When YTaSi (P4/nmm) is calculated with DFT (r2SCAN), the log moment slope with log volume is 0.46 and the hydrostatic bulk modulus is 112 GPa.